two-layer pseudowollastonite (calcium metasilicate), In incorporated on the Ca sublattice (InCa) (site 2 of 2), 1 in 6 / r²SCAN / total spin moment per cell: 1 Bohr magnetons
CaZn3O4 (#221) / PBEsol (remark: doubtful) / εs: 67
Rb2Ga2B2P4O16(OH)2 (P-1) / DD-RSH-CAM with spin-orbit coupling / computed energy band gap: 9.8 eV
rutile hafnium dioxide, Al incorporated on the Hf sublattice (AlHf) / r2SCAN with HSE06 band edges / (-/0) CTL above the VBM: 0.92 eV / (-/0) CTL below the CBM: 4.71 eV